Computed values

| crystal | symmetry | case | method | result |
|---|---|---|---|---|
| L10 PtHg | - | - | r2SCAN | average Bader volume of Pt 18.3 Å³; average Bader volume of Hg 16.9 Å³ |
| Ni(BF4)2 | C2/c, monoclinic | - | r2SCAN+U+rVV10 | nickel 3d occupation number per atom 8.1; VBM-referenced center of mass of the occupied Ni 3d partial DOS -1.40 eV; boron 2p occupation number per atom 0.8; VBM-referenced center of mass of the occupied B 2p partial DOS -4.96 eV; fluorine 2p occupation number per atom 5.5; VBM-referenced center of mass of the occupied F 2p partial DOS -2.77 eV |
| Cs2LaUSe4 | P2/m | - | r2SCAN+rVV10 shifted to the HSE06 gap | zero-frequency electronic refractive index 2.46; high-frequency dielectric constant 6.04; refractive index at 589 nm 2.13; birefringence Δn at long wavelengths 0.358; optical anisotropy Δn (589 nm) 0.291; direct optical absorption onset E_onset at 1 μm⁻¹ 0.99 eV |
| RbKS | F-43m | - | PBEsol | minimum optical phonon frequency ω_min at the Γ point (imaginary modes negative) 104.3 cm⁻¹; mean high-frequency relative permittivity 3.220; static refractive index n(0) averaged over directions 1.794; ne − no 0.000 |
| Hf2SnO2 | I4/mmm, tetragonal | - | r2SCAN | volumetric mass density 10.87 g/cm^3; energy above the lowest-energy combination of other phases 151 meV per atom; cohesive energy per atom 6.62 eV atom⁻¹; DOS(EF) 0.35 per eV per atom |
| 1T-SnSe2 | P-3m1, trigonal | temperature: 600, bands: hse06, doping: 19 | r2SCAN's bands fitted to HSE06's (with spin-orbit coupling) | signed HSE06+SOC energy gap of the underlying bands (negative = overlap) 1.07 eV |
| K2MnCl6 | Fm-3m | - | r2SCAN+U | mean Mn spin magnetic moment including the spin polarization it induces 3 Bohr magnetons |
| InGa3Se2S2 | P-3m1, trigonal | Ge incorporated on the Ga sublattice (Ge_Ga) (next to 1 Ga and 3 Se), 1 in 18 | SevenNet-0+D3(BJ) (machine-learned potential) | ΔE_sub 0.5 eV |
| AlSiTe3 | P-31m | - | r2SCAN+rVV10 | K0 30 GPa |
| RuO2(101) on top of Li3NbO4(110) | - | - | r2SCAN+rVV10 | shortest nearest-neighbour distance across the interface 1.96 Å; interface dipole 0.60 eV |
| BaPd2Bi2 | P2_1/m, monoclinic | - | r2SCAN+rVV10 | elastic constant C55 27.1 GPa; elastic constant C66 21.8 GPa; elastic constant C15 3.7 GPa |
| Ag(001) on YPO4(100) (zircon structure) | - | - | r2SCAN+rVV10 with HSE06 band edges | Schottky barrier height for electrons 3.41 eV |
| BaAgVS4 | P21/m | - | r2SCAN+rVV10 shifted to the HSE06 gap | n (λ = 589 nm, E at 25° to a) 3.23; RI at 589 nm (along b) 3.23; index of refraction at 589 nm for light polarized 43° from the c-axis 3.45 |
| TiNi2Si6 | P-3m1, trigonal | - | PET-OMat-S (machine-learned potential) | formation energy from the elements -0.3 eV atom⁻¹ |
| Ca3Hf2ZrP6 | C2/m, monoclinic | - | r2SCAN | hafnium 5d occupation number per atom 2.8; zirconium 4d occupation number per atom 2.8; phosphorus 3p occupation number per atom 4.3; barycentre of the filled part of the P 3p band referenced to the Fermi energy -2.51 eV |
| Ge2ON2 | Imm2, orthorhombic | at 600 K | r2SCAN | median mean free path of heat carriers 51 nm; median vg of heat-carrying phonons 3.9 km s⁻¹; median lifetime of heat-carrying phonons 12 ps |